AgCu2 (I4/mcm) was studied in HISS, where its DOS near EF (about ±0.2 eV) equals 0.213 states/eV per atom.

Within r2SCAN, FeGe2Ti6 (P-62m) is found to have a D_calc of 5.77 g/cm^3.

Within r2SCAN with HSE06 band edges, S vacancy in CuAlSeS (I212121) is found to have a 300 K emission peak width (FWHM) for capture of a VBM hole by the -1 charge state of 0.27 eV.

Within r2SCAN+U+rVV10, ordered VBr1.5Cl0.5 (C2/m) is found to have an energy above the convex hull of 6 meV atom⁻¹ and a D_calc of 4.19 g/cm^3.

Within r2SCAN, AgBiO6Te (P-31c) is found to have an electronic density of states N(EF) with SO coupling of 0.11 per eV per atom.

Within r2SCAN with spin–orbit coupling, HfGa2 (I41/amd) (remark: The undoped crystal's own electrons and holes change the coefficient by 10 μV/K or more up to 10²¹ per cm³ at 300 K, up to 10²¹ at 600 K and up to 10²¹ at 900 K, and the second set's often at heavier doping and lower temperature too. Those values hang on the overlap, and on giving electrons and holes the same relaxation time. HSE06 gives these bands no gap) is found to have an intrinsic Seebeck coefficient along the a axis at 600 K of 10 μV/K, an intrinsic Seebeck coefficient along the a axis at 900 K of 16 μV/K and an intrinsic Seebeck coefficient along the c axis at 900 K of 0 μV/K.

B2Fe3Mn (Fdd2) was studied in r2SCAN, where its cell volume per atom equals 9 Å3/atom.

Within r2SCAN, AlTaZn2 (P4/mmm) is found to have a ⟨V_Bader⟩(Ta) of 18.2 Å^3, a ⟨V_Bader⟩(Zn) of 15.0 Å^3 and a ⟨V_Bader⟩(Al) of 11.3 Å^3.